Y2Ir2Co in Immm, under 10 GPa; PBEsol+DMFT; electronic heat capacity coefficient γ: 37.100 mJ/(mol K²)
CuSn:Au,Al (2 Au_Cu per 10 Cu sites, 1 Al_Sn per 10 Sn sites); r2SCAN; volume change on forming from the elements: -2.57 %; heat of formation: -0.0847 eV/atom; energy above competing phases: 0.033 eV/atom
La3Fe2Ga3 in C2/m; r2SCAN; energy above hull: 170 meV/atom; cohesive energy: 4.05 eV/atom; states at Fermi level: 0.58 per eV per atom; unenhanced Sommerfeld coefficient: 10.96 mJ/(mol K²); density: 6.65 g/cm³
theta-CuGa2; r2SCAN; energy above hull: 20 meV/atom; cohesive energy: 3.27 eV/atom; states at Fermi level: 0.23 per eV per atom; unenhanced Sommerfeld coefficient: 1.65 mJ/(mol K²); density: 7.40 g/cm³
Ni5Sn in Cmmm; r2SCAN; energy above hull: 51 meV/atom; cohesive energy: 4.46 eV/atom; states at Fermi level: 0.98 per eV per atom; unenhanced Sommerfeld coefficient: 13.80 mJ/(mol K²); density: 9.58 g/cm³; formation energy with spin-orbit coupling: -0.038 eV/atom
TiTa2C2 in C2/c; r2SCAN, harmonic; ratio of the lowest phonon gap's upper edge to its lower (1 if there is no gap) by r2SCAN: 1.09; zero-point energy by r2SCAN: 67.7 meV per atom; vibrational entropy at 298 K by r2SCAN: 103.5 J/(mol K)
Nb4CoAs in P4/mcc; PBEsol+DMFT; electronic heat capacity coefficient γ: 11.832 mJ/(mol K²)
Ba2Pt3SnO12 in Cm; r2SCAN; energy above hull: 121 meV/atom; cohesive energy: 4.52 eV/atom; states at Fermi level: 0.26 per eV per atom; unenhanced Sommerfeld coefficient: 11.2 mJ/(mol K²); density: 7.54 g/cm³; formation energy with spin-orbit coupling: -1.296 eV/atom
V5RhGa2 in P-4m2; r2SCAN; energy above hull: 0.0 meV/atom; cohesive energy: 4.71 eV/atom; states at Fermi level: 0.39 per eV per atom; unenhanced Sommerfeld coefficient: 7.36 mJ/(mol K²); density: 7.74 g/cm³
Sr2Zn4In3Ge in P-4m2; r2SCAN; energy above hull: 79 meV/atom; cohesive energy: 2.40 eV/atom; states at Fermi level: 0.37 per eV per atom; unenhanced Sommerfeld coefficient: 8.7 mJ/(mol K²); density: 6.13 g/cm³
LaRh2Si2N in I4/mmm, +1.5% biaxial strain in the (100) plane; PBEsol+DMFT; electronic heat capacity coefficient γ: 5.148 mJ/(mol K²)
Y3CuZn2 in P4/mmm; r2SCAN; energy above hull: 9 meV/atom; cohesive energy: 3.53 eV/atom; states at Fermi level: 0.76 per eV per atom; unenhanced Sommerfeld coefficient: 10.74 mJ/(mol K²); density: 5.80 g/cm³
orthorhombic copper(II) sulphide (CuS) in Cmcm; r2SCAN; isochoric heat capacity (50 K): 14.6 J/(mol K); isochoric heat capacity (100 K): 27.8 J/(mol K); isochoric heat capacity (200 K): 40.8 J/(mol K); isochoric heat capacity (298 K): 45.2 J/(mol K); isochoric heat capacity (600 K): 48.6 J/(mol K); isochoric heat capacity (1000 K): 49.4 J/(mol K); vs experiment: CuS (P63/mmc): heat capacity 47.8 J/(mol K) (298 K)
Fe2ZnAl in I-4m2; PBEsol+DMFT; electronic heat capacity coefficient γ: 100.08 mJ/(mol K²)
PdGa7 in Fm-3m; PBEsol+DMFT; electronic heat capacity coefficient γ: 7.992 mJ/(mol K²)
Cu6ZnAl2 in C2/c; r2SCAN; energy above hull: 52 meV/atom; cohesive energy: 3.70 eV/atom; states at Fermi level: 0.22 per eV per atom; unenhanced Sommerfeld coefficient: 4.68 mJ/(mol K²); density: 7.48 g/cm³